With DFT-r2SCAN, we obtain for AlB2Rh5Sc2 [P4/mbm, tetragonal] a C_abs/V of a small sphere in water (400–700 nm) of 13 μm²/μm³ and a C_abs/V of a small sphere in water (700–1350 nm) of 5.5 μm²/μm³. Calculations on AgHf2Pt9 [P4/mmm, tetragonal] with DFT-r2SCAN yield a real relative permittivity (n² − k²) at 633 nm of 11 and an absorptive part ε2 of the complex permittivity for 633 nm light of 37.